{"formula": "Y2SnTe4", "sg": "C2/m", "xc": "PBEsol", "cell volume (14 atoms) [Å³]": 478.9}
{"formula": "Hf2CuPb", "sg": "P4/nmm", "xc": "r2SCAN+rVV10", "cell volume [Å³]": 167.7, "number of formula units Z": 2}
{"formula": "lead(II) oxide", "sg": "Pm3̄m", "xc": "HSE06", "cell volume (2 atoms) [Å³]": 31.90}
{"formula": "In₂BNP₂", "sg": "Cm", "xc": "r²SCAN", "cell volume (Z = 2) [Å³]": 205.3, "volume per atom [Å³]": 17.11}
{"formula": "Mn₃Fe₃Co₂Ni₂", "sg": "P4mm", "xc": "PET-OMat-S (machine-learned potential)", "cell volume [Å³]": 109.7, "number of atoms in the cell": 10, "volume per atom [Å³]": 10.97}
{"formula": "Cd₅SSe₄", "sg": "R3m", "xc": "PBEsol", "cell volume (hexagonal axes) [Å³]": 822.3, "number of formula units Z": 3}
{"formula": "LaCoGe", "sg": "P4/nmm", "xc": "MACE-MPA-0 (machine-learned potential)", "cell volume (6 atoms) [Å³]": 125.3, "volume per atom [Å³]": 20.88}
{"formula": "Zr₆AgGa", "sg": "Pm3̄", "xc": "BEEF-vdW", "cell volume (8 atoms) [Å³]": 170.0}